At the non-SCC DFTB+LJ (tight binding) level, C22H18O2 (P-1, #2) (2 GPa) shows a calculated VBM–CBM gap of 3.18 eV.
At the rev-vdW-DF2 level, Lu3ScB8 (P6/mmm) (+2% biaxial strain in the (11-20) plane) shows a calculated VBM–CBM gap of 0.00 eV.
According to DFT (LDA), Cd3HgTe4 (R3m) (at 0.5 GPa) (remark: doubtful: the result may owe much to the strain of another method's geometry) has a calculated VBM–CBM gap of 0.00 eV. In the lab, Cd0.75Hg0.25Te (alloy, F-43m) shows an optical gap of 1.03 eV (film, electrodeposited, annealed at 300 C, optical absorption).
At the DFT (LDA) level, cubic perovskite KMnF3 (Pm-3m) shows a calculated VBM–CBM gap of 1.95 eV.
According to hybrid DFT (HSE06), FeCo6Ge (P-6m2, #187) has a calculated VBM–CBM gap of 0.00 eV.
At the rVV10 level, C6H4N2Se (P2_1/c, #14) shows a calculated VBM–CBM gap of 3.11 eV.
According to hybrid DFT (HSE06), NaTlHgS2 (C2/m, #12) has a calculated VBM–CBM gap of 1.59 eV.
According to hybrid DFT (HSE06), V6PtAl (Pm-3, #200) has a calculated VBM–CBM gap of 0.00 eV.